Calculated properties

formula; symmetry; system; method; remark; lattice thermal conductivity across the c axis at 300 K [W/(m K)]; lattice thermal conductivity along the c axis at 300 K [W/(m K)]; experiment
alpha-GeTe; R3m; -1.6% biaxial strain in the (10-10) plane; PBEsol; doubtful: a label or description may not fit the structure that was computed; 4.146; 4.831; unstrained GeTe (R3m): thermal conductivity 5.9 W/(m K), thermal conductivity 4.4 W/(m K)